Within r2SCAN with HSE06 band edges, Li substituting for Zn in indium gallium zinc oxide in R3m is found to have a free-to-bound emission linewidth at 300 K (electron capture in charge state 0) of 0.56 eV. Within rVV10, TiTeSe2S2 in P-1 is found to have a min. optical phonon freq. at Γ (imag. as negative) of -83.64 cm^-1. Within r2SCAN, Ir1 Rh1 Sc2 in Fm-3m is found to have a n(Sc 3d) per atom summed over filled states of 1.8, an occupied Sc 3d band center relative to the Fermi level of -2.84 eV, a n(Rh 4d) per atom summed over filled states of 8.4, an occupied Rh 4d band center relative to the Fermi level of -2.88 eV, a n(Ir 5d) per atom summed over filled states of 8.1 and an occupied Ir 5d band center relative to the Fermi level of -3.08 eV. Within r2SCAN, Ca3 Ga2 Zn4 in C2/m is found to have a Ca 3d PDOS at E_F (states/eV/Ca atom) of 0.42, a Zn 3d PDOS at E_F (states/eV/Zn atom) of 0.008, a Ga 4s PDOS at E_F (states/eV/Ga atom) of 0.016 and a Ga 4p PDOS at E_F (states/eV/Ga atom) of 0.60. Within r2SCAN, N3 Zr4 in C2/m is found to have a percent change in lattice parameter a per 1% change in volume of 0.35, a relative change in lattice constant b (%) for a volume expansion of 1% of 0.34 and a percent c-axis strain at 1% volumetric strain of 0.33. Within r2SCAN, F6 K1 Rb2 Tl1 in C2/m is found to have an electron density-of-states effective mass of 0.87 m_0, an electron effective density of states (Nc) at 300 K of 2e+19 per cm³, an energy of the next conduction band above the lowest one of 3.89 eV, a hole mass of 6.3 m_0, a density of states effective mass of holes of 18 m_0 and a valence band effective density of states N_v at 300 K of 2e+21 per cm³. The Li interstitial in molybdenum trioxide-II in P21/m was studied in HSE06 (remark: further charges may be stable), where its ε(+1/0) − E_v equals 3.06 eV and its E_c − ε(+1/0) equals 0.48 eV. Within r2SCAN, Mn1 Mo1 P2 Sr1 in I-4m2 is found to have a resistivity–mean free path product along the worst axis of 41.7 ×10⁻¹⁶ Ω m² and a degree of spin polarization of the current of -32 %. La4 Pd1 Pt2 in C2/m was studied in r2SCAN, where its n(Pt 5d) per atom summed over filled states equals 8.8 and its occupied Pt 5d band center relative to the Fermi level equals -3.83 eV. Within r2SCAN+rVV10 with HSE06 band edges, Th on the K site in K2 S2 Se1 Th1 in C2/m (Wyckoff 2d, x = 0, y = 0.5, z = 0.5) is found to have an ε(0/-1) − E_v of 3.46 eV and an E_c − ε(0/-1) of 0.21 eV. Free holes in P1 Rh1 S4 in P-1 was studied in r2SCAN with spin–orbit coupling (remark: The undoped crystal's own electrons and holes change the coefficient by 10 μV/K or more up to 10¹⁸ per cm³ at 900 K, and the second set's often at heavier doping and lower temperature too. Those values hang on the gap, and on giving electrons and holes the same relaxation time. r2SCAN usually makes a gap too narrow. HSE06 gives these bands a gap of 2.11 eV), where its maximum S²σ/τ at 300 K equals 21 ×10¹⁰ W/(m K² s), its maximum S²σ/τ at 600 K equals 36 ×10¹⁰ W/(m K² s) and its maximum S²σ/τ at 900 K equals 42 ×10¹⁰ W/(m K² s). A sheet of Nb3SBr7 in P3m1 (2 layers) was studied in LDA (remark: doubtful), where its surface electron affinity equals 6.04 eV. Co5 Fe1 Zr6 in Cmmm was studied in r2SCAN, where its mean Zr Bader volume equals 14.4 Å^3, its mean Fe Bader volume equals 18.6 Å^3 and its mean Co Bader volume equals 18.5 Å^3. Within r2SCAN+U, K1 Np1 O8 S2 in P-1 is found to have a principal EFG component V_zz at the K site of 1.93 ×10²¹ V/m², a quadrupole asymmetry parameter for potassium of 0.48, an abs(C_Q) for K of 2.82 MHz and a maximum potassium nuclear quadrupole resonance (NQR) frequency of 1.46 MHz. Cl2 Cu1 F2 Rb2 in I4/mmm was studied in r2SCAN+U, where its abs(C_Q) for Cu equals 124 MHz, its maximum copper nuclear quadrupole resonance (NQR) frequency equals 62.0 MHz, its principal EFG component V_zz at the Cl site equals 13.3 ×10²¹ V/m², its quadrupole asymmetry parameter for chlorine equals 0.00, its abs(C_Q) for Cl equals 26.2 MHz and its maximum chlorine nuclear quadrupole resonance (NQR) frequency equals 13.1 MHz. O14 Pb5 Ti5 in P1 was studied in r2SCAN+U, where its splitting of the top two valence bands equals 2.09 eV.